DFT results

formula	theory	equilibrium interfacial distance d0 [Å]
LiYF4(112) with a Tl(0001) overlayer	r²SCAN+rVV10	2.63
baddeleyite-structured HfO2(−111) with a Mo(110) overlayer	r²SCAN+rVV10	1.54
Ir(001) on VSi2(11−21) (C40 structure)	r²SCAN+rVV10	1.58
Hf-ended SrHfO3(010) with a TiN(001) overlayer	r²SCAN+rVV10	2.12
Co(0001) on LaScO3(001) (orthorhombic perovskite structure)	r²SCAN+rVV10	1.73
Rh(111) on NiGe(011) (MnP structure)	r²SCAN+rVV10	1.82
Ir(001) on TiO2(110) (rutile structure)	r²SCAN+rVV10	1.76
baddeleyite-structured HfO2(−111) with an Ir(111) overlayer	r²SCAN+rVV10	1.91
rutile-structured TiO2(110) with a Sn(100) overlayer	r²SCAN+rVV10	2.16
rock salt-structured TaN(110) with a CuPd(110) overlayer	r²SCAN+rVV10	2.01